DFT-r2SCAN gives TlAgF2 (P4/mmm) a theoretical density of 8.03 g/cm3, an energy relative to competing phases of 71 meV per atom and an atomisation energy per atom of 3.16 eV atom⁻¹.
r2SCAN+rVV10 gives Pd2ZrTe2 (I-42d) a theoretical density of 7.55 g/cm3, an energy relative to competing phases of 33 meV per atom and an atomisation energy per atom of 4.72 eV atom⁻¹.